First-principles data

According to r2SCAN meta-GGA, Ca3MnSnTe2 (P4/nmm, #129) has a volume of the conventional unit cell of 412.3 Å³ and a number of formula units Z of 2.
At the DFT (PBEsol) level, Sc5AlN6 (C2/m, #12) shows a volume of the conventional unit cell of 258.2 Å³, a number of formula units Z of 2 and a volume per atom of 10.76 Å³.
At the MACE-MPA-0 (machine-learned potential) level, Mg2GaO4 (I4/mmm, #139) shows a volume of the conventional unit cell (Z = 2) of 156.6 Å³.
At the r2SCAN+U level, La3CrTi3O12 (P1, #1) shows a volume of the conventional unit cell (19 atoms) of 234.1 Å³.
According to PET-OMAD-S+D3(BJ) (machine-learned potential), ordered Sn0.5Ge2.5N4 (Pm, #6) has a volume of the conventional unit cell (14 atoms) of 178.5 Å³.
At the r2SCAN meta-GGA level, PtNi8 (I4/mmm, #139) shows a volume of the conventional unit cell of 200.6 Å³, a number of atoms in the cell of 18 and a volume per atom of 11.15 Å³.
According to HSE06 hybrid DFT, VRh2Ag (Ama2, #40) has a volume of the conventional unit cell (Z = 4) of 231.6 Å³.
At the r2SCAN+U level, CaLaCoFeO6 (Pc, #7) shows a volume of the conventional unit cell of 222.4 Å³ and a number of atoms in the cell of 20.
At the SevenNet-l3i5 (machine-learned potential) level, AlTaO4 (Cmc21, #36) shows a volume of the conventional unit cell of 293.5 Å³ and a number of atoms in the cell of 24.
At the SevenNet-0+D3(BJ) (machine-learned potential) level, hexagonal CdSe shows a volume of the conventional unit cell (Z = 2) of 115.2 Å³.
According to PET-OMAD-S (machine-learned potential), HfWO4 (P21, #4) has a volume of the conventional unit cell (12 atoms) of 129.0 Å³ and a volume per atom of 10.75 Å³.
According to DFT (PBEsol), MoRu (P4/mmm, #123) has a volume of the conventional unit cell (Z = 1) of 28.66 Å³ and a volume per atom of 14.33 Å³.